Simulation summary

Formula, Symmetry, Functional, Remark, Result
CaNi5Se6, "C2/m, #12", DFT-PBEsol, -, unit cell volume 400.1 Å³; number of atoms in the cell 24
diamond-cubic Ge, Fd-3m, DFT-PBEsol, -, volume of the unit cell (8 atoms) 185.4 Å³
SnSiAs2, "I-42d, #122", DFT-PBEsol, -, unit-cell volume 370.4 Å³; number of formula units Z 4
La4Te7, "P-42m, #111", r²SCAN+rVV10, -, cell volume V 369.8 Å³; number of atoms in the cell 11
BaI2, "P4/nmm, #129", r²SCAN+rVV10, -, cell volume 259.3 Å³; number of formula units Z 2
CsCl-type LaIn, "Pm-3m, #221", DFT-PBEsol, -, unit cell volume 58.99 Å³; number of formula units Z 1; volume per atom 29.50 Å³
ordered WS0.5Se1.5, "P-6m2, #187", PBE+D3(BJ), -, unit-cell volume (12 atoms) 230.1 Å³
SrNi2Ga2, "I4/mmm, #139", HISS, doubtful: it relaxed to a cell whose proportions differ from the given one's by over 8%, unit cell volume (Z = 2) 183.9 Å³
TiTeSe4, C2/m, optB88-vdW, -, unit cell volume (12 atoms) 311.2 Å³
PbBe(OH)4, "P21, #4", r²SCAN+rVV10, -, unit cell volume 179.0 Å³; number of atoms in the cell 20
Sc3AgZn8, "P3m1, #156", DFT-r2SCAN, -, volume of the unit cell 193.0 Å³; number of formula units Z 1
HfIrCuAl, F-43m, DFT-r2SCAN, -, unit-cell volume (16 atoms) 244.4 Å³
CuCN2, "Cmcm, #63", DFT-r2SCAN, -, unit-cell volume 174.3 Å³; number of atoms in the cell 16
rock-salt ZrN, "Fm-3m, #225", SevenNet-l3i5 (machine-learned potential), -, unit cell volume 98.26 Å³; number of atoms in the cell 8
KZn2Po2, "P2/c, #13", DFT-r2SCAN, -, unit-cell volume (Z = 16) 2586 Å³
GeRuO4, "P21/c, #14", DFT-r2SCAN, -, volume of the conventional unit cell (12 atoms) 119.4 Å³